Simulation summary

formula	theory	remark	result
phosphorene monolayer on an IrO<sub>2</sub> (110) electrode	r2SCAN+rVV10	the sheet didn't stay whole	unrelaxed work of separation W<sub>sep</sub> 2.29 J m-2; height of the monolayer above the substrate surface 1.37 Å; contact work function 6.00 eV; VL shift on addition of the two-dimensional layer -1.62 eV
BiOI monolayer on an Y (0001) electrode	r2SCAN+rVV10	the sheet didn't stay whole	unrelaxed work of separation W<sub>sep</sub> 1.341 J m-2; height of the monolayer above the substrate surface 2.631 Å; contact work function 3.421 eV; VL shift on addition of the two-dimensional layer 0.702 eV
arsenene monolayer on an Au (111) electrode	r2SCAN+rVV10	-	unrelaxed work of separation W<sub>sep</sub> 0.913 J m-2; height of the monolayer above the substrate surface 2.536 Å; contact work function 5.164 eV; VL shift on addition of the two-dimensional layer -0.794 eV
WSe<sub>2</sub> monolayer on an Ag (100) electrode	r2SCAN+rVV10	-	unrelaxed work of separation W<sub>sep</sub> 0.707 J m-2; height of the monolayer above the substrate surface 2.77 Å; contact work function 4.35 eV